First-principles data

Q: What does PET-MAD-S 1.6 (machine-learned potential) give for CdFr₄P₂ (space group #166)?
A: The unit cell volume (hexagonal axes, 21 atoms) is 961.1 Å³.

Task: estimate the r2SCAN+rVV10 result for Au₅Ag₁₁Te₈ (space group #5).
Answer: unit cell volume (Z = 2) 1121 Å³ and volume per atom 23.36 Å³

Task: estimate the r²SCAN result for La₁₆O₂₅ (space group #1).
Answer: unit cell volume 741.3 Å³ and number of atoms in the cell 41

Q: What does GGA-PBE give for Ag₃AsO₄ (space group #218)?
A: The unit cell volume is 242.1 Å³, the number of formula units Z is 2 and the volume per atom is 15.13 Å³.

Q: What does r²SCAN give for RhNi₉Fe₂ (space group #123)?
A: The unit cell volume (Z = 1) is 133.0 Å³.

Q: What does r2SCAN+U give for FeNiLiO₄ (space group #15)?
A: The unit cell volume (Z = 4) is 274.4 Å³.

Task: estimate the r2SCAN+U+rVV10 result for CuSr₂O₂Br₂ (space group #139).
Answer: unit cell volume 271.5 Å³ and number of atoms in the cell 14

Task: estimate the PET-OMat-S (machine-learned potential) result for HfC (space group #194).
Answer: unit cell volume 59.51 Å³ and number of atoms in the cell 4